With r²SCAN, we obtain for FeCo3Ni4 in Immm a unit cell volume of 172.4 Å³ and a number of formula units Z of 2.

With PBEsol, we obtain for Ag3Au3Sn2 in P-6m2, No. 187 a unit cell volume (8 atoms) of 146.6 Å³ and a volume per atom of 18.32 Å³.